{"compound": "Ni₁₂AlAs₃", "space_group": "#123", "method": "r2SCAN meta-GGA", "unit-cell volume (16 atoms) [Å³]": 177.9}
{"compound": "In4Bi3Sb", "space_group": "I4mm", "method": "r2SCAN meta-GGA", "remark": "doubtful: it relaxed to a cell whose proportions differ from the given one's by over 8%", "unit cell volume [Å³]": 500.4, "number of atoms in the cell": 16}
{"compound": "Mn₂Pt₂SnSb", "space_group": "#160", "method": "DFT (PBE)", "conventional cell volume (hexagonal axes) [Å³]": 368.2, "number of formula units Z": 3, "volume per atom [Å³]": 20.46}
{"compound": "carbon dioxide-III", "method": "r²SCAN+D3(BJ)", "conventional cell volume (Z = 4) [Å³]": 162.8}